Computed values

According to PET-OMat-S+D3(BJ) (machine-learned potential), LiNbRhTl (F-43m) has a volume of 15.8 Å³/atom.
At the SevenNet-0 (machine-learned potential) level, ZrPtSn (P-62m) (remark: doubtful: it relaxed to a cell whose proportions differ from the given one's by over 8%) shows a lowest optical phonon at the zone centre (negative if imaginary) of 26.31 cm⁻¹.